Simulation summary

At the r²SCAN level, iron cobalt phosphide (Fe5CoP2) (space group P1) shows a net magnetic moment of 1.60 μB per atom.

According to r²SCAN, the Mg-Ni-Zn compound MgNiZn2 (space group Fm-3m) has a net magnetic moment of 0.00 μB per atom.

According to r²SCAN, YSeS (space group P4/nmm) has a net magnetic moment of 0.00 μB per atom.

According to GGA-PBE, the Li-Ir-Al compound Li2IrAl (space group F-43m) has a net magnetic moment of 0.00 μB per atom.

At the HSEsol level, copper magnesium sulfide (Cu2MgS2) (space group P-3m1) shows a net magnetic moment of 0.00 μB per atom.

According to r2SCAN+rVV10, Gd8C8Br3 (space group Pmm2) has a net magnetic moment of 0.00 μB per atom.

According to r²SCAN, lithium manganese iron oxide (LiMn2FeO4) (space group I-4) has a net magnetic moment of 0.62 μB per atom.

According to r²SCAN, the La-Ni-Cu-Sn compound La2NiCuSn2 (space group P-6m2) has a net magnetic moment of 0.00 μB per atom.

At the r²SCAN level, the Y-Co-Ni compound Y12Co3Ni4 (space group R3) shows a net magnetic moment of 0.00 μB per atom.

At the r²SCAN level, cubic YOF (space group F-43m) shows a net magnetic moment of 0.00 μB per atom.

At the r²SCAN level, Ti3AsSe3 (space group P63/m) shows a net magnetic moment of 0.13 μB per atom.

At the r2SCAN+rVV10 level, SrVF6 (space group R-3) (remark: the magnetic order is undecided) shows a net magnetic moment of 0.12 μB per atom.

At the r2SCAN+rVV10 level, silver mercury tin selenide (Ag2HgSnSe4) (space group I-42m) shows a net magnetic moment of 0.00 μB per atom.

At the GGA-PBEsol level, the Pt-Ru-Ag-Al compound PtRuAgAl (space group I-4m2) (using the TiRuAgAl cell parameters) (remark: doubtful) shows a net magnetic moment of 0.00 μB per atom.

According to r2SCAN+rVV10, Li2HgOBr2 (space group Cmc21) has a net magnetic moment of 0.00 μB per atom.

At the r2SCAN+D4 level, CdSbBr2 (space group P-3m1) shows a net magnetic moment of 0.00 μB per atom.

At the GGA-PBE level, manganese rhodium antimonide (MnRhSb) (space group F-43m) shows a net magnetic moment of 1.12 μB per atom. In experiments on MnRhSb (F-43m), the saturation moment per atom is 1.21 μB (C1_b half-Heusler).

According to r2SCAN+rVV10, KNdTe4 (space group P4/nbm) (remark: 4f moments left out) has a net magnetic moment of 0.00 μB per atom.

According to HSE06+D3, lithium zinc arsenide (LiZnAs) (space group Pnma) has a net magnetic moment of 0.00 μB per atom.

According to r²SCAN, YSiBr (space group P4/nmm) has a net magnetic moment of 0.00 μB per atom.

According to GGA-PBEsol, Li3SrGeN2 (space group P21/m) has a net magnetic moment of 0.00 μB per atom.

At the r²SCAN level, yttrium cobalt boride (YCo2B2) (space group I4/mmm) shows a net magnetic moment of 0.00 μB per atom.

According to r²SCAN, Ba2H3Br (space group P-3m1) has a net magnetic moment of 0.00 μB per atom.

According to r²SCAN, the Sc-Zr-Au compound ScZrAu2 (space group Pm) has a net magnetic moment of 0.00 μB per atom.

According to r2SCAN+rVV10, lithium barium bismuth bromide (LiBaBi2Br) (space group P4/nmm) has a net magnetic moment of 0.00 μB per atom.

At the r2SCAN+rVV10 level, sodium tantalum tungsten oxide (Na2TaWO6) (space group P4/mmm) (remark: the magnetic order is undecided) shows a net magnetic moment of 0.00 μB per atom.

At the r²SCAN level, the Sr-Pa-Ir compound SrPa2Ir3 (space group Cmcm) shows a net magnetic moment of 0.00 μB per atom.

At the r²SCAN level, cesium rhodium platinum phosphide (CsRhPt3P2) (space group P4/nmm) shows a net magnetic moment of 0.00 μB per atom.

At the r²SCAN level, the Ta-Sn compound Ta3Sn (space group Pm-3n) shows a net magnetic moment of 0.00 μB per atom.

At the r²SCAN level, Rh2IrZnAl2 (space group P-3m1) shows a net magnetic moment of 0.00 μB per atom.

At the rev-vdW-DF2 level, magnesium tungsten oxide (MgWO4) (space group F-43m) shows a net magnetic moment of 0.00 μB per atom.

According to r²SCAN, Ag4SiSe4 (space group P-43m) has a net magnetic moment of 0.00 μB per atom.